Computed values

formula & symmetry & method & result \\
\hline
Mo3Se2S4 & P1 & SevenNet-l3i5+D3(BJ) (machine-learned potential) & cell volume V (9 atoms) 163.4 Å³ \\
Rb2KI3 & P-3m1 & PBEsol & cell volume V 280.3 Å³; number of formula units Z 1; volume per atom 46.72 Å³ \\
Al2MoCr3V6 & I4mm & SevenNet-l3i5 (machine-learned potential) & cell volume V 324.6 Å³; number of atoms in the cell 24 \\
ordered Ca0.25Sr0.75 & Pm-3m & PBE & cell volume V 206.0 Å³; number of atoms in the cell 4 \\
Au8Pd4In3Bi & I4/mmm & PBEsol & cell volume V 560.5 Å³; number of formula units Z 2 \\
rock salt columbium carbide & Fm-3m & PBEsol & cell volume V (Z = 4) 87.72 Å³ \\
Rh3Ce & Pm-3m & BLYP & cell volume V 71.28 Å³; number of atoms in the cell 4 \\
K2SbNbO6 & Pmm2 & PET-OMat-S (machine-learned potential) & cell volume V (10 atoms) 132.7 Å³ \\
cubic vacancy-ordered double perovskite rubidium hexaiodotellurate(IV) & - & PBEsol & cell volume V (36 atoms) 1526 Å³; volume per atom 42.40 Å³ \\
L12 Rh3Nb & - & PET-MAD-S 1.6 (machine-learned potential) & cell volume V (Z = 1) 57.82 Å³ \\
CaB2TeO6 & Cc & r2SCAN & cell volume V 463.6 Å³; number of formula units Z 4 \\
Be23Si5N22 & Pm & r2SCAN & cell volume V 369.5 Å³; number of atoms in the cell 50; volume per atom 7.390 Å³ \\